First-principles data

When ordered Rb0.5Na2.5As (P3m1) is calculated with TASK, the median energy of the optical transitions is 4.771 eV. When GaO4V (I-4) is calculated with r2SCAN, the median energy of the optical transitions is 6.708 eV. When post-perovskite GeMgO3 (Cmcm) is calculated with revM11, the median energy of the optical transitions is 19.38 eV. We ran r2SCAN on Tl2RbAsF6 (Fm-3m) (on the lattice of Cs2RbAsF6) and found that its median energy of the optical transitions is 8.041 eV. We ran PBEsol on ordered Cd0.625Hg0.375S (P3m1) (12% unlike-species pairs, P3m1 ordering) and found that its median energy of the optical transitions is 4.158 eV and its energy relative to the P3m1 order with 25% unlike pairs is -0.532 meV/atom. We ran TASK on OSr (P63/mmc) (+2% (11-20) biaxial strain) and found that its median energy of the optical transitions is 10.47 eV. We ran evGW0@PBEsol on ordered OsSi0.5Ge0.5 (P21) and found that its median energy of the optical transitions is 3.605 eV. We ran HSE06+BSE on orthorhombic GeS (Pnma) (sheared by +1.8% between the [010] and [001] axes) and found that its median energy of the optical transitions is 4.198 eV. We ran LAK on Mg2C3 (C2/m) and found that its median energy of the optical transitions is 4.839 eV. When CaS3Sn2 (P-3m1) is calculated with PBEsol, the median energy of the optical transitions is 3.223 eV. We ran r2SCAN on CaF3Tl (Pm-3m) and found that its median energy of the optical transitions is 8.456 eV. We ran r2SCAN on α-quartz O2Si (sheared by +2.4% between the [11-20] and [0001] axes) and found that its median energy of the optical transitions is 14.30 eV, its energy relative to the unstrained cell is 1.381 meV/atom and its shear stress is 1.418 GPa.